Simulation summary

[DFT-r2SCAN] SrAsP₂ in C2/m, monoclinic: αs (opaque sample) = 65 %, daylight transmission at 10 nm thickness = 41 %, spectral width of the indefinite-permittivity range = 0.00 eV, mean imaginary part of the interband dielectric function from 800 to 2500 nm = 2.8